DFT results

1. GeHgSe (Pmn21): r²SCAN+rVV10 computed non-polar reference's band gap 0.36 eV
2. wurtzite beryllium monoxide: r2SCAN computed non-polar reference's band gap 6.61 eV